{"compound": "Be2AlSbTe2", "space_group": "Pmmm", "method": "r2SCAN+rVV10", "unit cell volume (Z = 2) [Å³]": 371.9}
{"compound": "NiGeF6", "space_group": "R-3", "method": "r2SCAN+U", "unit cell volume (hexagonal axes) [Å³]": 276.0, "number of formula units Z": 3, "volume per atom [Å³]": 11.50}
{"compound": "LiTiNO", "space_group": "Pmmn", "method": "DFT-r2SCAN", "unit cell volume [Å³]": 72.70, "number of formula units Z": 2}
{"compound": "rock-salt LaN", "space_group": "Fm-3m", "method": "DFT-PBEsol", "unit cell volume [Å³]": 144.2, "number of formula units Z": 4}
{"compound": "Sr4FeSnO8", "space_group": "P4/mmm", "method": "r2SCAN+U", "unit cell volume (14 atoms) [Å³]": 197.1}
{"compound": "MgHgZnS3", "space_group": "P3m1", "method": "DFT-PBEsol", "unit cell volume (12 atoms) [Å³]": 267.9}
{"compound": "Zr3SSe3Te2", "space_group": "Cm", "method": "rev-vdW-DF2", "unit cell volume (18 atoms) [Å³]": 478.1}
{"compound": "In4Ga2NSb5", "space_group": "P3m1", "method": "DFT-PBEsol", "unit cell volume (Z = 1) [Å³]": 350.5}
{"compound": "CaNi4S2O6", "space_group": "P-3m1", "method": "DFT-r2SCAN", "unit cell volume [Å³]": 161.9, "number of formula units Z": 1}
{"compound": "CaTiSiO5", "space_group": "C2/c", "method": "PBE0", "unit cell volume (32 atoms) [Å³]": 368.0, "volume per atom [Å³]": 11.50}
{"compound": "CuTa2S4", "space_group": "Pmn2_1", "method": "optB86b-vdW", "unit cell volume (14 atoms) [Å³]": 250.6, "volume per atom [Å³]": 17.90}
{"compound": "L21 AuCuZn2", "method": "revPBE", "unit cell volume (16 atoms) [Å³]": 241.2}
{"compound": "L21 Ru2TaGa", "method": "DFT-r2SCAN", "unit cell volume (16 atoms) [Å³]": 232.6, "volume per atom [Å³]": 14.54}
{"compound": "TiWAl6", "space_group": "C2/m", "method": "DFT-PBE", "unit cell volume (Z = 2) [Å³]": 246.7}
{"compound": "BaGa3Sn", "space_group": "I4mm", "method": "r2SCAN+rVV10", "unit cell volume [Å³]": 245.0, "number of formula units Z": 2, "volume per atom [Å³]": 24.50}
{"compound": "La2Cr2CSi2", "space_group": "I4/mmm", "method": "vdW-DF3-opt2", "unit cell volume [Å³]": 252.1, "number of formula units Z": 2, "volume per atom [Å³]": 18.01}
{"compound": "AsSb", "space_group": "Cmc2_1", "method": "rev-vdW-DF2", "unit cell volume (8 atoms) [Å³]": 213.4}
{"compound": "CsLu3O5", "space_group": "Pmmm", "method": "r2SCAN+rVV10", "unit cell volume (9 atoms) [Å³]": 148.1}
{"compound": "CsTaSe3", "space_group": "P63/mmc", "method": "r2SCAN+rVV10", "unit cell volume (10 atoms) [Å³]": 296.8, "volume per atom [Å³]": 29.68}
{"compound": "BaAuGe", "space_group": "P6_3/mmc", "method": "DFT-r2SCAN", "unit cell volume [Å³]": 169.4, "number of formula units Z": 2}
{"compound": "GdPdPt4", "space_group": "F-43m", "method": "DFT-r2SCAN", "unit cell volume (24 atoms) [Å³]": 421.7}
{"compound": "GaCl3", "space_group": "C2/m", "method": "LAK", "unit cell volume (Z = 4) [Å³]": 459.4}
{"compound": "Cs3Cu3Mg2ZnTe6", "space_group": "Imm2", "method": "DFT-r2SCAN", "unit cell volume [Å³]": 937.8, "number of atoms in the cell": 30}
{"compound": "chalcopyrite CdSnAs2", "method": "DFT-PBEsol", "unit cell volume [Å³]": 448.4, "number of formula units Z": 4}